## KCuAu2S2 (C2/m)
r²SCAN+rVV10 results
mean electron effective mass: 0.42 m_e